Computed values

According to HSE06, K2VSe3 (P-1) has a sizes of the largest moments within atomic spheres (V) of 0.79 μB.
According to HSE06, K4W2OCl10 (I4/mmm) has a sizes of the largest moments within atomic spheres (W) of 0.79 μB and a sizes of the largest moments within atomic spheres (O) of 0.20 μB.
According to HSE06, BaZnMn2F8 (P2/m) has a sizes of the largest moments within atomic spheres (Mn) of 4.23 μB.
At the HSE06 level, RuOF2 (P21) shows a sizes of the largest moments within atomic spheres (Ru) of 0.91 μB.